DFT results

orthorhombic CsI$_{7}$ (Cmcm) by r2SCAN+rVV10 → total magnetic moment 0.00 μB per formula unit
monoclinic Mn$_{5}$O$_{2}$(BO$_{3}$)$_{2}$ (C2) by r2SCAN+U → total magnetic moment 0.00 μB per formula unit
CsCr3O8 (P-3) by DFT-r2SCAN (remark: the magnetic order is undecided) → total magnetic moment 3.0 μB per formula unit
tetragonal AlTa$_{2}$O$_{6}$ (P4$_{2}$/mnm) by DFT-r2SCAN → total magnetic moment 0.00 μB per formula unit
Ba3Mn2HfO9 (P63/mmc) by r2SCAN+U → total magnetic moment 0.00 μB per formula unit
trigonal PtHfIrO$_{6}$ (P312) by DFT-r2SCAN → total magnetic moment 0.00 μB per formula unit
orthorhombic perovskite potassium niobate by r2SCANh → total magnetic moment 0.00 μB per formula unit
triclinic NbTaV$_{2}$Se$_{8}$ (P-1) by DFT-PBEsol (remark: another spin order may be lower) → total magnetic moment 3.13 μB per formula unit
orthorhombic BaCdAlF$_{7}$ (Cmce) by DFT-r2SCAN → total magnetic moment 0.00 μB per formula unit
tetragonal EuNi$_{9}$In$_{2}$ (P4/mbm) by PBE+U (remark: other calculations of this phase find no net moment) → total magnetic moment 4.04 μB per formula unit
tetragonal Mg$_{2}$Ru$_{2}$O$_{7}$ (I4$_{1}$22) by DFT-r2SCAN → total magnetic moment 0.00 μB per formula unit
FeCoNi (I4mm) by DFT-PBE → total magnetic moment 4.92 μB per formula unit